We ran r2SCAN on ZrAg5 (C2/m) and found that its shear modulus is 31.5 GPa, its modulus of elasticity is 85.9 GPa, its Poisson's ratio is 0.36, its theoretical density is 9.67 g/cm³, its bulk modulus B is 106 GPa and its Ranganathan–Ostoja-Starzewski anisotropy index is 1.5.
We ran r2SCAN on HfZrTiNi₄As₄ (Pm) and found that its shear modulus is 73.7 GPa, its modulus of elasticity is 189 GPa, its Poisson's ratio is 0.29, its theoretical density is 8.35 g/cm³, its bulk modulus B is 147 GPa and its Ranganathan–Ostoja-Starzewski anisotropy index is 0.09.